Calculated properties

K3CoS3 (C2/m) was studied in r2SCAN, where its unit cell volume equals 784.3 Å³, its number of formula units Z equals 4 and its volume per atom equals 28.01 Å³.